formula & symmetry & theory & result \\
\hline
Sr$_{2}$AtO$_{6}$H & #1 & DFT (r2SCAN) & average QTAIM charge of Sr 1.67 e; average QTAIM charge of At 3.23 e; average QTAIM charge of O -1.20 e; average QTAIM charge of H 0.62 e \\
RaScF$_{5}$ & #63 & DFT (r2SCAN) & average QTAIM charge of Ra 1.79 e; average QTAIM charge of Sc 2.25 e; average QTAIM charge of F -0.81 e \\